1. SrCuZnF$_6$ (C2, no. 5): r2SCAN unit cell volume (Z = 4) 492.5 Å³, volume per atom 13.68 Å³